Calculated properties

DFT (PBEsol) run on Sn₃Pb₂S₂Se₃ (space group Imm2, No. 44) finished: cell volume (Z = 2) = 521.5 Å³
PET-OMAD-S (machine-learned potential) run on Ti₃VSi₂Ge₂ (space group Pmmm, No. 47) finished: cell volume V (Z = 1) = 115.8 Å³
WC run on CdY₂Ag (space group P4/mmm, No. 123) finished: conventional cell volume = 95.53 Å³, number of atoms in the cell = 4
SevenNet-l3i5 (machine-learned potential) run on NbW₃Co₈ (space group P-4m2, No. 115) finished: unit-cell volume = 147.5 Å³, number of formula units Z = 1
DFT (r2SCAN) run on ScBC (space group P6₃/mmc, No. 194) finished: cell volume V (Z = 2) = 53.61 Å³, volume per atom = 8.936 Å³
DFT (r2SCAN) run on Dy₈H (space group P-3m1, No. 164) finished: volume of the unit cell (9 atoms) = 255.6 Å³
DFT (LDA) run on 2H-WSe₂ finished: cell volume (Z = 2) = 117.1 Å³
SevenNet-0 (machine-learned potential) run on SrLaCo (space group Cmcm) (remark: doubtful: it relaxed to a cell whose proportions differ from the given one's by over 8%) finished: unit cell volume (Z = 4) = 403.0 Å³
DFT (PBEsol) run on MnAu₈Cu₂ (space group C2/m, No. 12) finished: volume of the conventional unit cell = 347.6 Å³, number of atoms in the cell = 22, volume per atom = 15.80 Å³
DFT (LDA) run on rocksalt TiN finished: cell volume = 73.14 Å³, number of atoms in the cell = 8, volume per atom = 9.142 Å³
TM run on KMg₄Bi₃ (space group P4/mmm, No. 123) finished: unit cell volume (Z = 1) = 245.8 Å³
SevenNet-0 (machine-learned potential) run on BaSnSeTe (space group Pmm2, No. 25) finished: volume of the conventional unit cell = 156.1 Å³, number of formula units Z = 1
DFT (r2SCAN) run on CuGaCr₄Se₈ (space group F-43m, No. 216) finished: volume of the conventional unit cell (Z = 4) = 1156 Å³
SevenNet-l3i5 (machine-learned potential) run on CuGeO₂ (space group P4/nmm, No. 129) finished: unit cell volume (8 atoms) = 117.3 Å³
PET-OMat-S (machine-learned potential) run on delafossite LaCuO2 (space group R-3m) finished: unit-cell volume (hexagonal axes) = 219.3 Å³, number of atoms in the cell = 12
PET-OMat-S (machine-learned potential) run on Ag₂In₃ (space group C2/m, No. 12) (remark: doubtful: it relaxed to a cell whose proportions differ from the given one's by over 8%) finished: unit cell volume = 229.2 Å³, number of formula units Z = 2